Simulation summary

Formula & Space group & Case & Functional & Remark & Result \\
\hline
ReUB$_4$ & Cmmm, no. 65 & - & r²SCAN & - & energy above hull 0.0 meV/atom; states at Fermi level 0.33 per eV per atom; unenhanced Sommerfeld coefficient 4.74 mJ/(mol K²); density 12.55 g/cm³; formation energy with spin-orbit coupling -0.595 eV/atom \\
Fe$_3$VTa$_2$ & R$\bar{3}$m, no. 166 & - & PBEsol+DMFT & - & electronic heat capacity coefficient γ 31.422 mJ/(mol K²) \\
TaCrC & P3m1 & -0.75% biaxial strain in the (11-20) plane & PBEsol+DMFT & - & electronic heat capacity coefficient γ 3.606 mJ/(mol K²) \\
AuFeSb$_4$ & P2/m, no. 10 & - & PBEsol+DMFT & - & electronic heat capacity coefficient γ 10.626 mJ/(mol K²) \\
CoSbS$_3$ & Pnma, no. 62 & - & r²SCAN & - & vibrational entropy (50 K) 14.5 J/(mol K); vibrational entropy (100 K) 41.5 J/(mol K); vibrational entropy (200 K) 96.0 J/(mol K); vibrational entropy (298 K) 138.0 J/(mol K); vibrational entropy (600 K) 220.0 J/(mol K); vibrational entropy (1000 K) 282.5 J/(mol K) \\
Ni$_2$N & P4$_2$/mnm, no. 136 & - & PBEsol+DMFT & - & electronic heat capacity coefficient γ 12.225 mJ/(mol K²) \\
CoHfP & P$\bar{6}$m2, no. 187 & - & PBEsol+DMFT & - & electronic heat capacity coefficient γ 4.596 mJ/(mol K²) \\
MnLiK$_2$Cl$_6$ & P$\bar{3}$m1, no. 164 & - & r²SCAN+U+rVV10 & - & energy above hull 27 meV/atom; states at Fermi level 0.24 per eV per atom; unenhanced Sommerfeld coefficient 5.6 mJ/(mol K²); density 2.48 g/cm³ \\
CuPtLa$_2$ & P2$_1$/m, no. 11 & - & r²SCAN & - & energy above hull 10 meV/atom; cohesive energy 5.09 eV/atom; states at Fermi level 0.94 per eV per atom; unenhanced Sommerfeld coefficient 8.84 mJ/(mol K²); density 8.82 g/cm³; formation energy with spin-orbit coupling -0.718 eV/atom \\
MoYN$_3$ & Cmcm, no. 63 & - & r²SCAN & - & vibrational entropy (50 K) 5.0 J/(mol K); vibrational entropy (100 K) 21.5 J/(mol K); vibrational entropy (200 K) 59.0 J/(mol K); vibrational entropy (298 K) 92.0 J/(mol K); vibrational entropy (600 K) 165.0 J/(mol K); vibrational entropy (1000 K) 225.0 J/(mol K) \\
Ti$_3$S & Cmcm, no. 63 & - & r²SCAN & - & energy above hull 0.0 meV/atom; cohesive energy 5.17 eV/atom; states at Fermi level 0.64 per eV per atom; unenhanced Sommerfeld coefficient 6.00 mJ/(mol K²); density 4.86 g/cm³ \\
InMnNi$_2$ & Fm$\bar{3}$m, no. 225 & - & r²SCAN & - & isochoric heat capacity (50 K) 25.6 J/(mol K); isochoric heat capacity (100 K) 63.2 J/(mol K); isochoric heat capacity (200 K) 88.0 J/(mol K); isochoric heat capacity (298 K) 94.0 J/(mol K); isochoric heat capacity (600 K) 98.4 J/(mol K); isochoric heat capacity (1000 K) 99.2 J/(mol K) \\
N$_2$OP$_7$F$_{35}$ & P3m1, no. 156 & - & a learned potential, harmonic, at constant volume, without any electrons' part, on a structure that the potential relaxed and DFT didn't & - & harmonic heat capacity at 298 K by a learned potential 756 J/(mol K) \\
Co$_2$RhNb & P4/mmm, no. 123 & - & GGA-PBEsol & - & lowest optical phonon at the zone centre (negative if imaginary) 159.5 cm⁻¹; mean linear thermal expansion coefficient at 300 K 7.987 10⁻⁶/K; mean Grüneisen parameter at 300 K 2.028; heat capacity at constant pressure at 300 K 96.32 J/(mol K); entropy at 298.15 K 114.60 J/(mol K) \\
Al$_7$Fe$_2$MgLa & Pbam, no. 55 & - & r²SCAN & - & energy above hull 10 meV/atom; cohesive energy 3.96 eV/atom; states at Fermi level 0.40 per eV per atom; unenhanced Sommerfeld coefficient 10.3 mJ/(mol K²); density 4.07 g/cm³ \\
Hf6MnSb2 & P-62m & - & r²SCAN & - & energy above hull 0.0 meV/atom; cohesive energy 5.60 eV/atom; states at Fermi level 0.41 per eV per atom; unenhanced Sommerfeld coefficient 8.73 mJ/(mol K²); density 12.1 g/cm³; formation energy with spin-orbit coupling -0.436 eV/atom \\
CuRu$_5$Nb$_6$ & Immm, no. 71 & - & r²SCAN & - & energy above hull 102 meV/atom; cohesive energy 6.34 eV/atom; states at Fermi level 0.90 per eV per atom; unenhanced Sommerfeld coefficient 25.4 mJ/(mol K²); density 9.96 g/cm³ \\
FeSi$_5$ & I4/mcm, no. 140 & on the lattice of FeGa5 & PBEsol+DMFT & - & electronic heat capacity coefficient γ 11.760 mJ/(mol K²) \\
CeIrSiH & P4/nmm & - & r²SCAN & - & energy above hull 0.0 meV/atom; cohesive energy 5.49 eV/atom; states at Fermi level 0.70 per eV per atom; unenhanced Sommerfeld coefficient 6.56 mJ/(mol K²); density 9.40 g/cm³; formation energy with spin-orbit coupling -0.960 eV/atom \\
B28C3 & P1 & - & r²SCAN, harmonic, at constant volume & - & harmonic heat capacity at 298 K by r2SCAN 335 J/(mol K) \\
AlFe$_2$Ti(110) slab & Fm$\bar{3}$m, no. 225 & 6.1 Å film & PBEsol+DMFT & - & electronic heat capacity coefficient γ 28.416 mJ/(mol K²) \\
NiSrSi$_3$ & I4mm, no. 107 & - & r²SCAN, harmonic, at constant volume & - & harmonic heat capacity at 298 K by r2SCAN 112.5 J/(mol K) \\
melt-quenched amorphous Si$_{19.2}$Ba$_{11.7}$Ge$_{4.1}$B$_{2.6}$O$_{62.3}$ & - & - & r²SCAN+rVV10 & a learned potential made the glass & vibrational entropy at 300 K 2.35 k_B per atom; zero-point energy 87.0 meV/atom \\
Ti4CSb2N & P-3m1 & - & r²SCAN & - & energy above hull 74 meV/atom; cohesive energy 5.49 eV/atom; states at Fermi level 0.49 per eV per atom; unenhanced Sommerfeld coefficient 9.20 mJ/(mol K²); density 6.51 g/cm³; formation energy with spin-orbit coupling -0.962 eV/atom \\
BaLaAg10 & Pmmm & - & r²SCAN & - & energy above hull 21 meV/atom; cohesive energy 3.05 eV/atom; states at Fermi level 0.47 per eV per atom; unenhanced Sommerfeld coefficient 13.4 mJ/(mol K²); density 8.54 g/cm³ \\
InIrTiMg & F$\bar{4}$3m, no. 216 & - & GGA-PBEsol & - & lowest optical phonon at the zone centre (negative if imaginary) 142.2 cm⁻¹; mean linear thermal expansion coefficient at 300 K 10.94 10⁻⁶/K; mean Grüneisen parameter at 300 K 2.072; heat capacity at constant pressure at 300 K 94.00 J/(mol K); entropy at 298.15 K 128.60 J/(mol K); birefringence (extraordinary less ordinary index) 0.000 \\
Ni$_5$S$_8$ & C2/m, no. 12 & - & PBEsol+DMFT & - & electronic heat capacity coefficient γ 23.45 mJ/(mol K²) \\
AuMgLaSi$_2$ & I$\bar{4}$m2, no. 119 & - & r²SCAN & - & energy above hull 35 meV/atom; cohesive energy 4.34 eV/atom; states at Fermi level 0.28 per eV per atom; unenhanced Sommerfeld coefficient 3.30 mJ/(mol K²); density 6.93 g/cm³; formation energy with spin-orbit coupling -0.678 eV/atom \\
YBi2RuO8 & Cmmm & - & r²SCAN & - & energy above hull 97 meV/atom; cohesive energy 4.75 eV/atom; states at Fermi level 0.11 per eV per atom; unenhanced Sommerfeld coefficient 3.2 mJ/(mol K²); density 7.37 g/cm³; formation energy with spin-orbit coupling -1.525 eV/atom \\
ZnAu$_2$PdSc$_4$ & R$\bar{3}$m, no. 166 & - & r²SCAN & - & energy above hull 6 meV/atom; cohesive energy 4.33 eV/atom; states at Fermi level 0.59 per eV per atom; unenhanced Sommerfeld coefficient 11.12 mJ/(mol K²); density 8.23 g/cm³; formation energy with spin-orbit coupling -0.783 eV/atom \\
In$_2$TeS$_4$ & I4/m, no. 87 & - & r²SCAN+rVV10 & - & isochoric heat capacity (50 K) 56.0 J/(mol K); isochoric heat capacity (100 K) 102.9 J/(mol K); isochoric heat capacity (200 K) 147.0 J/(mol K); isochoric heat capacity (298 K) 161.0 J/(mol K); isochoric heat capacity (600 K) 170.8 J/(mol K); isochoric heat capacity (1000 K) 173.6 J/(mol K) \\
MgCu$_2$SiSe$_2$S$_2$ & C2, no. 5 & - & r²SCAN & - & isochoric heat capacity (50 K) 53.6 J/(mol K); isochoric heat capacity (100 K) 107.2 J/(mol K); isochoric heat capacity (200 K) 160.0 J/(mol K); isochoric heat capacity (298 K) 179.2 J/(mol K); isochoric heat capacity (600 K) 193.6 J/(mol K); isochoric heat capacity (1000 K) 197.6 J/(mol K) \\